First-principles data

With r2SCAN+rVV10, we obtain for Sc3MnK3Te8 [No. 166] a theoretical fundamental gap including spin–orbit effects of 0.00 eV.

Calculations on Mg2K3F7 [No. 139] (-2% biaxial strain in the (001) plane) with HSE06+BSE yield a lowest direct exciton binding energy of 2.014 eV, an energy of the first bright exciton of 7.406 eV and a BSE refractive index at 589 nm of 1.471.

With r²SCAN, we obtain for MnLiSe2 [No. 122] a formation enthalpy of -0.91 eV per atom.

With r²SCAN, we obtain for a (11-20)-oriented surface of BiCdSb [No. 156] (8.5 Å film) an electronic density of states near the Fermi level (within about 0.2 eV) of 0.193 states/eV per atom.

With r2SCAN+rVV10 with HSE06 band edges, we obtain for ZrSe2 on BiI3 (remark: this method failed a lab check: barrier for holes) a valence band offset ΔEv (positive if lower in ZrSe2) of -0.832 eV.

Calculations on NiPtIrSi3 [No. 25] (on the lattice of CoPtNiSi3) with r²SCAN yield a theoretical energy band gap of 0.00 eV.

Calculations on a neutral missing barium atom in ZnBaTe2O7 [No. 40] (Ba-rich) with r²SCAN yield an E_form of 10.96 eV.

With r²SCAN, we obtain for RhMn2 [No. 63] a main component Vzz of the EFG tensor at Rh of 1.95 ×10²¹ V/m² and an asymmetry parameter of the electric field gradient at Rh of 0.33.

Calculations on holes in CsTaB2O6 [Pmn21] with r2SCAN with spin–orbit coupling yield a peak τ-scaled power factor σS²/τ at 300 K of 25 ×10¹⁰ W/(m K² s), a peak τ-scaled power factor σS²/τ at 600 K of 43 ×10¹⁰ W/(m K² s) and a peak τ-scaled power factor σS²/τ at 900 K of 51 ×10¹⁰ W/(m K² s).

Calculations on SnAlPt2Ca [No. 129] with r²SCAN yield an electronic density of states N(EF) with SO coupling of 0.54 per eV per atom.

With AM05, we obtain for In2Ag3La [No. 65] a formation enthalpy of -0.31 eV per atom.

Calculations on the (110) surface of Hf2Ni3Cu4 [C2/m] (no spin) with r²SCAN yield an E_surf of 2.26 J/m2.

Calculations on Al4GaAsSb4 [No. 160] (-3% biaxial strain in the (0001) plane) with r²SCAN yield a lowest ω_opt(Γ) (< 0 if imaginary) of 38.31 1/cm.

With r²SCAN, we obtain for In2CuAgS4 [No. 121] (remark: signs depend on the cell's orientation) a piezoelectric matrix element e14 (stress-charge form) of -0.30 C/m2 and a piezoelectric matrix element e36 (stress-charge form) of -0.21 C/m2.

With EAM (force field), we obtain for Ag3Pt [No. 221] (+3.6% shear strain between [001] and [110]) an E(ε) − E(0) of 4.149 meV/atom and a shear stress of 2.316 GPa.

Calculations on V32N3 [No. 10] with r²SCAN yield an average QTAIM charge of V of 0.17 e and an average QTAIM charge of N of -1.78 e.